Computed values

delafossite CuLaO₂ | r2SCAN | self-trapping energy for holes: 0.42 eV | ε_STH − ε_VBM: 1.03 eV
Ba₂OTe [No. 129] | G0W0 from HSE06 | minimum direct energy gap E_g from HSE06-based G₀W₀: 3.45 eV | minimum direct gap minus fundamental gap (G0W0 on HSE06): 0.00 eV; vs observed: optical gap = 3.0 eV (approximate value)
InTlSeTe [No. 46], +1% biaxial strain in the (010) plane | rSCAN | theoretical E_g (direct): 0.767 eV
AlLiRb₂H₆ [No. 164] | AFQMC on cohesion (with the RPA's size correction) | AFQMC cohesive energy: 2.45 eV/atom | relative correlation contribution to the cohesive energy: 28 %